Simulation summary

Calculations on Th2ReTc3 (P63/mmc) with r²SCAN yield a unit cell volume of 232.8 Å³ and a number of atoms in the cell of 12. With SevenNet-0 (machine-learned potential), we obtain for VPt4Pd2 (C2/m) a unit cell volume (Z = 2) of 212.7 Å³ and a volume per atom of 15.20 Å³. Calculations on ZrCuSiAs (P4/nmm) with GGA-PBEsol yield a cell volume V of 126.0 Å³ and a number of formula units Z of 2. Calculations on KCuSe (P6_3/mmc) with r2SCAN+rVV10 yield a unit-cell volume (Z = 2) of 141.3 Å³. With SevenNet-l3i5 (machine-learned potential), we obtain for face-centered cubic Al a volume of the unit cell of 65.87 Å³ and a number of atoms in the cell of 4. Calculations on LiSiTaO5 (C2/c) with SevenNet-l3i5 (machine-learned potential) yield a conventional cell volume (Z = 4) of 395.3 Å³. With GGA-PBEsol, we obtain for BeTiCTe (R3m) a unit-cell volume (hexagonal axes) of 179.5 Å³, a number of atoms in the cell of 12 and a volume per atom of 14.96 Å³. With GAM, we obtain for Ba6Sr2MgCa3 (Imm2) a unit cell volume of 1260 Å³ and a number of atoms in the cell of 24.